First-principles data

Calculations on cubic potassium magnesium hydride K6MgH8 (Fm-3m) with r2SCAN shifted to the HSE06 gap yield a threshold energy for direct absorption of 10 per micrometer of 4.23 eV, an absorption coefficient at 589 nm from direct transitions of 0.00 per μm and a limiting efficiency of a 0.5-micrometre-thick solar cell based on the direct absorption spectrum of 0.3 %. Calculations on cubic zinc fluorogermanate (Fm-3m) with r2SCAN shifted to the HSE06 gap yield a threshold energy for direct absorption of 10 per micrometer of 8.32 eV, an absorption coefficient at 589 nm from direct transitions of 0.00 per μm and a limiting efficiency of a 0.5-micrometre-thick solar cell based on the direct absorption spectrum of 0.0 %. Calculations on Y3In2Ga3O12 garnet with r2SCAN shifted to the HSE06 gap yield a threshold energy for direct absorption of 10 per micrometer of 5.59 eV, an absorption coefficient at 589 nm from direct transitions of 0.00 per μm and a limiting efficiency of a 0.5-micrometre-thick solar cell based on the direct absorption spectrum of 0.0 %. With r2SCAN+rVV10 shifted to the HSE06 gap, we obtain for CLYC (caesium lithium yttrium chloride) a threshold energy for direct absorption of 10 per micrometer of 6.66 eV, an absorption coefficient at 589 nm from direct transitions of 0.00 per μm and a limiting efficiency of a 0.5-micrometre-thick solar cell based on the direct absorption spectrum of 0.0 %. With r2SCAN shifted to the HSE06 gap, we obtain for cubic potassium indium neptunium oxide K2InNpO6 (Fm-3m) a threshold energy for direct absorption of 10 per micrometer of 3.88 eV, an absorption coefficient at 589 nm from direct transitions of 0.00 per μm and a limiting efficiency of a 0.5-micrometre-thick solar cell based on the direct absorption spectrum of 0.6 %. Calculations on B1 caesium chloride with r2SCAN+rVV10 shifted to the HSE06 gap yield a threshold energy for direct absorption of 10 per micrometer of 6.72 eV, an absorption coefficient at 589 nm from direct transitions of 0.00 per μm and a limiting efficiency of a 0.5-micrometre-thick solar cell based on the direct absorption spectrum of 0.0 %. With r2SCAN shifted to the HSE06 gap, we obtain for cubic cadmium protactinium fluoride CdPaF6 (Fm-3m) a threshold energy for direct absorption of 10 per micrometer of 5.46 eV, an absorption coefficient at 589 nm from direct transitions of 0.00 per μm and a limiting efficiency of a 0.5-micrometre-thick solar cell based on the direct absorption spectrum of 0.0 %. Calculations on monoclinic strontium manganese plutonium oxide Sr3Mn2PuO9 (C2/m) with r2SCAN+U shifted to the HSE06 gap yield a threshold energy for direct absorption of 10 per micrometer of 1.55 eV, an absorption coefficient at 589 nm from direct transitions of 31 per μm and a limiting efficiency of a 0.5-micrometre-thick solar cell based on the direct absorption spectrum of 29.2 %. With r2SCAN+U shifted to the HSE06 gap, we obtain for monoclinic magnesium cobalt iron oxide MgCo3FeO8 (C2/m) a threshold energy for direct absorption of 10 per micrometer of 2.87 eV and an absorption coefficient at 589 nm from direct transitions of 0.00 per μm. Calculations on monoclinic europium niobium oxide Eu2Nb2O7 (C2/m) with r2SCAN shifted to the HSE06 gap yield a threshold energy for direct absorption of 10 per micrometer of 1.35 eV and a limiting efficiency of a 0.5-micrometre-thick solar cell based on the direct absorption spectrum of 30.1 %. With r2SCAN shifted to the HSE06 gap, we obtain for monoclinic copper fluoride Cu2F5 (C2/c) a threshold energy for direct absorption of 10 per micrometer of 1.18 eV and a limiting efficiency of a 0.5-micrometre-thick solar cell based on the direct absorption spectrum of 32.4 %. With r2SCAN shifted to the HSE06 gap, we obtain for Na4CuAgP2 (C2/m) a threshold energy for direct absorption of 10 per micrometer of 1.83 eV and a limiting efficiency of a 0.5-micrometre-thick solar cell based on the direct absorption spectrum of 25.8 %.